Calculated properties

Within r²SCAN, L12 Pd<sub>3</sub>Au (space group Pm-3m, no. 221) is found to have a volume of the unit cell of 62.20 Å³, a number of atoms in the cell of 4 and a volume per atom of 15.55 Å³.
Within r2SCAN+rVV10, triclinic Ru<sub>3</sub>P<sub>4</sub> (space group P-1, no. 2) is found to have a unit cell volume (21 atoms) of 292.7 Å³.
Within r²SCAN, orthorhombic BeIn<sub>2</sub>O<sub>4</sub> (space group Pnma, no. 62) is found to have a unit cell volume of 330.1 Å³ and a number of formula units Z of 4.
orthorhombic KNiVO<sub>4</sub>·H<sub>2</sub>O (space group Pmn2<sub>1</sub>, no. 31) was studied in r2SCAN+U, where its cell volume V (20 atoms) equals 228.8 Å³.
Within r2SCAN+SOC, Ru5Pt3 (space group Amm2) is found to have a cell volume V of 226.4 Å³, a number of atoms in the cell of 16 and a volume per atom of 14.15 Å³.
orthorhombic CuMgPtO<sub>4</sub> (space group Imma, no. 74) was studied in r2SCAN+U, where its volume of the conventional unit cell (Z = 4) equals 310.2 Å³ and its volume per atom equals 11.08 Å³.
Within revTPSS, orthorhombic MoPtNi<sub>2</sub> (space group Pmm2, no. 25) is found to have a unit cell volume (Z = 1) of 50.94 Å³.
Within WC, cubic Au<sub>6</sub>MgAl (space group Fm-3m, no. 225) is found to have a volume of the unit cell of 543.3 Å³ and a number of formula units Z of 4.
cubic Be<sub>2</sub>ScF<sub>7</sub> (space group Pa-3, no. 205) was studied in PBE0, where its unit cell volume (40 atoms) equals 590.8 Å³.
Within GGA-PBE, tetragonal ordered Mg<sub>0.5</sub>Zn<sub>0.5</sub>O (space group P-4m2, no. 115) is found to have a unit cell volume of 50.07 Å³, a number of atoms in the cell of 4 and a volume per atom of 12.52 Å³.
monoclinic Na<sub>3</sub>CeSb<sub>2</sub>S<sub>6</sub> (space group C2/m, no. 12) was studied in r²SCAN, where its unit-cell volume (24 atoms) equals 564.7 Å³.
nantokite (CuCl) was studied in HSEsol, where its conventional cell volume equals 152.6 Å³ and its number of formula units Z equals 4.
Pb₄CdSeSTe₃ (space group Cm) was studied in GGA-PBEsol, where its unit cell volume (Z = 2) equals 588.9 Å³ and its volume per atom equals 29.45 Å³.
hexagonal MoSeTe (space group P6<sub>3</sub>mc, no. 186) was studied in LDA, where its cell volume equals 129.6 Å³ and its number of atoms in the cell equals 6.
monoclinic Ca<sub>2</sub>La<sub>2</sub>NiO<sub>7</sub> (space group C2, no. 5) was studied in r²SCAN, where its unit cell volume (24 atoms) equals 309.4 Å³.
monoclinic Mg<sub>4</sub>Au<sub>6</sub>InHg (space group P2/m, no. 10) was studied in HSE, where its unit cell volume (12 atoms) equals 219.7 Å³.